compound, symmetry, system, experiment, theory, result
CuO₆Sc₃, Imma, -, -, "PET-MAD, harmonic, at constant volume, on a structure that the potential relaxed and DFT didn't", "lattice specific heat C_v at 298 K (harmonic phonons, ML potential) 189 J/(mol K)"
GaIrSc₂, Fm-3m, -, -, r²SCAN, min. optical phonon freq. at Γ (imag. as negative) 82.71 cm-1; direction-averaged CLTE at 300 K 11.90 ppm/°C; Gruneisen gamma at 300 K 2.055; constant-pressure heat capacity (Cp) at 300 K 97.12 J/(mol K); S at 298.15 K 146.60 J/(mol K)
Hf2Mn3Ga, R-3m, -, -, PBEsol+DMFT, Sommerfeld parameter γ 23.502 mJ/(mol K²)
Ni₂Pt₃, P-1, -, -, PBEsol+DMFT at 600 K with a fixed double counting, "percentage of magnetic-ion-derived states at the poorer edge of the DMFT gap E_g, reported as 0 if E_g is zero or set by a wide band 0.00 %; electronic heat capacity coefficient by DMFT 37.5 mJ/(mol K²)"
Ca₂Sb₄Sn, P-4m2, -, -, r2SCAN+rVV10, energy above hull (E_hull) 53 meV per atom; cohesive energy 3.31 eV per atom; DOS at the Fermi level 0.31 per eV per atom; bare Sommerfeld coefficient 5.18 mJ/(mol K²); mass density 5.45 g/cm^3; DFT+SOC formation energy -0.585 eV per atom
Mn, P6₃/mmc, "(0001)-oriented surface, film 9.9 angstroms in thickness", -, PBEsol+DMFT, Sommerfeld parameter γ 4.036 mJ/(mol K²)
Al₉LaMg₂, R-3m, -, -, r²SCAN, energy above hull (E_hull) 22 meV per atom; cohesive energy 3.45 eV per atom; DOS at the Fermi level 0.46 per eV per atom; bare Sommerfeld coefficient 13.1 mJ/(mol K²); mass density 3.11 g/cm^3
Na₂Ni₃O₆, P-1, -, -, r2SCAN+U, energy above hull (E_hull) 21 meV per atom; DOS at the Fermi level 0.27 per eV per atom; bare Sommerfeld coefficient 6.9 mJ/(mol K²); mass density 4.61 g/cm^3
BaO₁₁V₆, Cmcm, -, -, r2SCAN+U, heat capacity at 50 K and constant volume 34 J/(mol K); heat capacity at 100 K and constant volume 117 J/(mol K); heat capacity at 200 K and constant volume 266 J/(mol K); heat capacity at 298 K and constant volume 344 J/(mol K); heat capacity at 600 K and constant volume 418 J/(mol K); heat capacity at 1000 K and constant volume 437 J/(mol K)
AgAlCd₂Te₄, I-42m, -, -, PET-OMAD-S (machine-learned potential), min. optical phonon freq. at Γ (imag. as negative) 36.91 cm-1; direction-averaged CLTE at 300 K 3.747 ppm/°C; Gruneisen gamma at 300 K 0.401; constant-pressure heat capacity (Cp) at 300 K 192.08 J/(mol K); S at 298.15 K 354.08 J/(mol K)
Nb2VPd, P4/mmm, -, -, r²SCAN, energy above hull (E_hull) 83 meV per atom; cohesive energy 5.53 eV per atom; DOS at the Fermi level 1.05 per eV per atom; bare Sommerfeld coefficient 9.92 mJ/(mol K²); mass density 8.85 g/cm^3
Cu₂Pd₅, C2/c, -, -, r²SCAN, energy above hull (E_hull) 34 meV per atom; cohesive energy 4.08 eV per atom; DOS at the Fermi level 1.04 per eV per atom; bare Sommerfeld coefficient 17.08 mJ/(mol K²); mass density 11.11 g/cm^3
tetragonal Ni₃Ta, -, -, -, r²SCAN, energy above hull (E_hull) 0.0 meV per atom; cohesive energy 5.82 eV per atom; DOS at the Fermi level 0.36 per eV per atom; bare Sommerfeld coefficient 3.44 mJ/(mol K²); mass density 12.35 g/cm^3; DFT+SOC formation energy -0.346 eV per atom
Co₇Ni₅, Pmm2, -, -, PBEsol+DMFT, Sommerfeld parameter γ 201.7 mJ/(mol K²)
Au₂La₂Pt, C2/m, -, -, r²SCAN, energy above hull (E_hull) 28 meV per atom; cohesive energy 5.09 eV per atom; DOS at the Fermi level 0.54 per eV per atom; bare Sommerfeld coefficient 6.30 mJ/(mol K²); mass density 11.36 g/cm^3; DFT+SOC formation energy -1.006 eV per atom
K2YRuO6, Fm-3m, -, -, r²SCAN, min. optical phonon freq. at Γ (imag. as negative) 106.6 cm-1; direction-averaged CLTE at 300 K 6.080 ppm/°C; Gruneisen gamma at 300 K 0.975; constant-pressure heat capacity (Cp) at 300 K 206.2 J/(mol K); S at 298.15 K 227.4 J/(mol K)
AlPt₂Sr₂Zn, Ibam, -, -, r²SCAN, energy above hull (E_hull) 14 meV per atom; cohesive energy 4.18 eV per atom; DOS at the Fermi level 0.44 per eV per atom; bare Sommerfeld coefficient 6.24 mJ/(mol K²); mass density 7.86 g/cm^3; DFT+SOC formation energy -0.827 eV per atom
BaAgO2, P4/mmm, -, -, "r2SCAN, harmonic, at constant volume", C_V(298 K) from r2SCAN harmonic phonons 90.4 J/(mol K)
Be, P6₃/mmc, -, "cohesive energy 3.38 eV per atom (sublimation energy), Sommerfeld coefficient 0.17 mJ/(mol K²) (hex), density 1.85 g/cm³ (α)", r²SCAN, energy above hull (E_hull) 0.0 meV per atom; cohesive energy 3.80 eV per atom; DOS at the Fermi level 0.06 per eV per atom; bare Sommerfeld coefficient 0.13 mJ/(mol K²); mass density 1.89 g/cm^3
NbSe₄Te, C2/c, -, -, r2SCAN+rVV10, energy above hull (E_hull) 70 meV per atom; cohesive energy 3.82 eV per atom; DOS at the Fermi level 0.39 per eV per atom; bare Sommerfeld coefficient 5.46 mJ/(mol K²); mass density 5.90 g/cm^3; DFT+SOC formation energy -0.473 eV per atom
BiSbTe₃, P2₁/m, -, -, PBEsol, min. optical phonon freq. at Γ (imag. as negative) 26.96 cm-1; direction-averaged CLTE at 300 K 12.25 ppm/°C; Gruneisen gamma at 300 K 0.708; constant-pressure heat capacity (Cp) at 300 K 123.75 J/(mol K); S at 298.15 K 256.90 J/(mol K)
Co₅Pd₂Pt, Cmmm, -, -, PBEsol+DMFT, Sommerfeld parameter γ 292.80 mJ/(mol K²)
ferroelectric LiNbO₃, R3c, -, "linear thermal expansion coefficient 11.1 10⁻⁶/K (polycrystal, 293 K), heat capacity 88.5 J/(mol K) (trigonal, 298 K), standard entropy 85.4 J/(mol K) (hexagonal, 298 K)", PET-OMAD-S (machine-learned potential), direction-averaged CLTE at 300 K 11.03 ppm/°C; Gruneisen gamma at 300 K 1.208; constant-pressure heat capacity (Cp) at 300 K 97.05 J/(mol K); S at 298.15 K 88.85 J/(mol K)
CaCoSi3, Cmmm, -, -, r²SCAN, energy above hull (E_hull) 96 meV per atom; cohesive energy 4.55 eV per atom; DOS at the Fermi level 0.50 per eV per atom; bare Sommerfeld coefficient 5.90 mJ/(mol K²); mass density 3.66 g/cm^3